Computed values

We ran DFT (r2SCAN) on rhombohedral La2TaIr3 (R-3m) and found that its worst-axis ρ0λ is 13.4 ×10⁻¹⁶ Ω m².
We ran DFT (r2SCAN) on tetragonal Pt5AlGe (P4/mmm) and found that its worst-axis ρ0λ is 17.0 ×10⁻¹⁶ Ω m².